According to r2SCANh, BaErAl3SiO3N4 (P63mc) has a ΔEf of -2.4 eV/atom. According to r2SCAN with HSE06 band edges, Tb on the Ca site in Ca3MgO4 (Cmmm) (4f site at (0.25, 0.25, 0.5)) (remark: further charges may be stable) has a N_unpaired (excluding 4f, q = +1) of 0.00 and a N_unpaired (excluding 4f, q = 0) of 1. At the r2SCAN with spin–orbit coupling level, conduction-band electrons in HP-clinoenstatite MgSiO3 shows a Seebeck coefficient at 900 K and a carrier concentration of 1e+18 cm⁻³ of -527 μV/K, a Seebeck coefficient at 900 K and a carrier concentration of 1e+19 cm⁻³ of -330 μV/K and a Seebeck coefficient at 900 K and a carrier concentration of 1e+20 cm⁻³ of -150 μV/K. At the r2SCAN+rVV10 level, C12H14IN6O2S (P-1) shows a sulfur electric field gradient (Vzz) of 3.64 ×10²¹ V/m², a η of the EFG at S of 0.70, a modulus of the sulfur nuclear quadrupole coupling e²Qq/h of 6.10 MHz, a highest NQR transition frequency for S of 3.29 MHz, an iodine electric field gradient (Vzz) of -4.31 ×10²¹ V/m² and a η of the EFG at I of 0.90. According to WC, LiZnAsO4 (I-4) has a calculated energy gap of 3.2 eV. According to hybrid DFT (HSE06), Mg2ZrMnN4 (P2/m) has a net magnetic moment μ of 0.4 μB per atom. At the DFT (r2SCAN) level, NaPt2Se3 (P63mc) (remark: signs depend on the cell's orientation) shows a piezoelectric coefficient d15 of -6.8 pC/N, a piezoelectric coefficient d31 of 0.0 pC/N and a piezoelectric coefficient d33 of 0.8 pC/N. According to DFT (r2SCAN), NiPdPtSn (P4/nmm) has an optical absorption per unit volume of a small spherical particle in water between 400 and 700 nm of 20 μm²/μm³ and an optical absorption per unit volume of a small spherical particle in water between 700 and 1350 nm of 5.3 μm²/μm³. At the DFT (r2SCAN) level, Mg4MnTa3N8 (R-3m) shows a saturation magnetisation μ_0M_s of 0.31 T and a spin polarization at the Fermi level of 36 %. At the HSE06 with spin–orbit coupling level, p-type carriers in ordered Cd0.2Zn0.8S (P3m1) shows a Seebeck coefficient at 600 K and a carrier concentration of 1e+18 cm⁻³ of 579 μV/K, a Seebeck coefficient at 600 K and a carrier concentration of 1e+19 cm⁻³ of 382 μV/K, a Seebeck coefficient at 600 K and a carrier concentration of 1e+20 cm⁻³ of 190 μV/K and a Seebeck coefficient at 600 K and a carrier concentration of 1e+21 cm⁻³ of 63 μV/K. According to r2SCAN with spin–orbit coupling, p-type carriers in KNdTe2 (R-3m) has a Seebeck coefficient at 600 K and a carrier concentration of 1e+18 cm⁻³ of 506 μV/K, a Seebeck coefficient at 600 K and a carrier concentration of 1e+19 cm⁻³ of 312 μV/K, a Seebeck coefficient at 600 K and a carrier concentration of 1e+20 cm⁻³ of 147 μV/K and a Seebeck coefficient at 600 K and a carrier concentration of 1e+21 cm⁻³ of 55 μV/K. At the PET-OMat-S (machine-learned potential) level, VTiCN (P2/m) shows a lowest optical phonon frequency at Γ (imaginary shown as negative) of -62.75 1/cm. At the r2SCAN+U level, CuPdO2 (Pmmm) shows a Drude plasma frequency of 1.42 eV, a Fermi-surface rms average of vF of 2.66 ×10⁵ m/s, a figure of merit ρ0λ of 71.8 ×10⁻¹⁶ Ω m², a lowest free-carrier plasma energy of 1.32 eV, a ħω_p (max) of 1.56 eV and a resistivity × MFP along the best axis of 53.9 ×10⁻¹⁶ Ω m². At the r2SCAN+rVV10 level, amorphous Ge18Te82 (remark: a learned potential made the glass) shows a density of 5.47 g cm⁻³. According to DFT (r2SCAN), ZrFe5Ga7 (Cm) has a D(E) averaged from about 0.4 eV below to about 0.4 eV above EF of 0.445 states/eV per atom, a spin polarisation of the electronic states near the Fermi level of -21.04 % and a maximum local spin moment of 2.720 Bohr magnetons. According to HSE06+BSE, K2SrPbGe2O7 (P3) has an Eb^exc of the direct-exciton ground state of 1.034 eV, an energy of the first bright exciton of 3.950 eV, an energy at which optical absorption first reaches 10 per micrometre of 3.827 eV, a reflectivity R(λ = 589 nm) of 10.54 % and an index of refraction n for 589 nm light of 1.962.